DFT results

r2SCAN run on tetragonal Sr2Ti2As2OF2 in I4/mmm finished: square root of the c-axis mean-square displacement (MSD) of Sr at 298 K = 0.096 Å, √⟨u_⊥c²⟩ of Sr at 298 K = 0.087 Å, square root of the c-axis mean-square displacement (MSD) of Ti at 298 K = 0.092 Å, √⟨u_⊥c²⟩ of Ti at 298 K = 0.077 Å, square root of the c-axis mean-square displacement (MSD) of As at 298 K = 0.079 Å, √⟨u_⊥c²⟩ of As at 298 K = 0.082 Å
r²SCAN+U run on rhombohedral RbFe3(SeO4)2(OH)6 in R-3m finished: square root of the c-axis mean-square displacement (MSD) of Se at 298 K = 0.074 Å, √⟨u_⊥c²⟩ of Se at 298 K = 0.085 Å, square root of the c-axis mean-square displacement (MSD) of O at 298 K = 0.104 Å, √⟨u_⊥c²⟩ of O at 298 K = 0.108 Å
r2SCAN run on orthorhombic Sr4AlTaO8 in Cmmm finished: r.m.s. amplitude of vibration of strontium parallel to the a axis at 298 K = 0.082 Å, root-mean-square displacement of strontium atoms along b at 298 K = 0.066 Å, square root of the c-axis mean-square displacement (MSD) of Sr at 298 K = 0.081 Å, r.m.s. amplitude of vibration of aluminum parallel to the a axis at 298 K = 0.057 Å, root-mean-square displacement of aluminum atoms along b at 298 K = 0.071 Å, square root of the c-axis mean-square displacement (MSD) of Al at 298 K = 0.057 Å